Simulation summary

Q: What does HSE06+D3 give for ZrCl4 in Pca2_1?
A: The unit cell volume is 535.8 Å³ and the number of formula units Z is 4.